r2SCAN gives tetragonal Ga3Ni12Ti (space group P4/mmm) a local magnetic moment on Ti of -0.11 μ_B.

r2SCAN gives orthorhombic Co2N (space group Pnnm) (biaxial ε∥ = +0.8%, (001) plane) a maximum first-shell Co–neighbour separation r_max of 1.881 Å and a (001) out-of-plane strain of -0.778 %.

r2SCAN predicts that cubic RhMnCrSi (space group F-43m) has a reflectance at a wavelength of 450 nm of 46 %, a reflectance at a wavelength of 550 nm of 47 %, a reflectance at a wavelength of 633 nm of 46 % and a reflectance at a wavelength of 650 nm of 46 %.

r2SCAN predicts that orthorhombic ReNa2H9 (space group Pnma) has a theoretical lowest direct bandgap of 5.55 eV and a theoretical band gap including spin-orbit coupling of 5.40 eV.

PBEsol gives trigonal Ga2Au2ScY (space group P-3m1) a second-order elastic constant C33 of 137.1 GPa, a second-order elastic constant C44 of 47.03 GPa, a direction-averaged Drude plasma frequency of 4.348 eV, an intraband plasma energy for polarisation parallel to the basal plane of 4.265 eV, a ħω_p,c of 4.509 eV and a direction-averaged ρλ of 16.65 10⁻¹⁶ Ω m².

r2SCAN predicts that monoclinic MoFeO4F (space group C2/c) has an antiferromagnetic ordering temperature of 95 K, a T_ord (mean field) of 340 K, a Curie-Weiss temperature θCW of -353 K, a bandwidth of the spin-wave dispersion of 39 meV and a maximum magnon velocity of 22 km/s.

r2SCAN predicts that Cr7Co (space group P4/mmm) (middle pair) (remark: doubtful) has a shortest Co–Co distance of 4.142 Å.

r2SCAN predicts that monoclinic CdP2O6 (space group C2/c) (absolute temperature 300 K) has a κL along b of 1.1 W/m-K.

r2SCAN gives neutral Si_Al in a sheet of AlPSiS (48-atom cell, chemical potentials of the pure elements) an E_f of 2.97 eV.

r2SCAN predicts that rhombohedral Al6Ge5 (space group R-3c) has a CBM shift per unit temperature at room temperature excluding lattice expansion of -0.25 meV/K, a ZPR_c at fixed lattice constants of -40 meV and a CB edge energy shift ΔEc at room temperature excluding lattice expansion of -94 meV.

r2SCAN gives monoclinic Sc3BiS6 (space group P2_1/m) a nearest-neighbour bond length d(Sc–S) of 2.52 Å and a nearest-neighbour bond length d(Bi–S) of 2.76 Å.

PET-OMat-S (machine-learned potential) gives orthorhombic Cu9NiPt2 (space group Cmmm) a cell volume per atom of 12.4 Å³/atom.

PBEsol+DMFT predicts that orthorhombic MnCa2O3 (space group Immm) (uniaxial strain ∥ [010]: +3.6%, transverse dimensions constant) has a largest long-lived d-shell local moment in the paramagnetic state of 4.868 μ_B and a maximum equal-time d-shell moment of 4.881 μ_B.

r2SCAN gives rhombohedral Tc2Ca6N6H (space group R-3) a free-carrier plasma frequency of 1.44 eV, a √⟨v_F²⟩ of 1.68 ×10⁵ m/s, an interconnect figure of merit ρλ of 41.8 ×10⁻¹⁶ Ω m², a smallest intraband plasma frequency of 1.17 eV, an ωp,max of 1.87 eV and a ρλ along the most favorable axis of 26.1 ×10⁻¹⁶ Ω m².

r2SCAN gives rhombohedral Al2Zn2Cu3 (space group R-3m) a heat of formation of -0.15 eV/atom.

r2SCAN predicts that orthorhombic FeSi2 (space group Cmce) has an average ħω_LO of 57 meV.